DFT results

Formula  Theory  Energy from the start [eV]
Si: silicon with 4 Si added, in charge state +2, structure 89be7d  Ours   (PBEsol)  -0.28